First-principles data

| Crystal | Symmetry | Case | Method | Valence band maximum below the vacuum level [eV] |
|---|---|---|---|---|
| orthorhombic Ge1 O4 Ti1 (010) surface | Cmmm | 9.6 Å slab | PBEsol | 7.47 |
| orthorhombic Cs1 O2 Rb1 (100) surface | Imm2 | 8.4 Å slab | HSE06@PBE | 3.21 |